Crystal; Symmetry; Theory; Unit-cell volume (hexagonal axes, 30 atoms) [Å³]
rhombohedral CdGeO3 (cadmium metagermanate); R-3c; r2SCAN; 312.4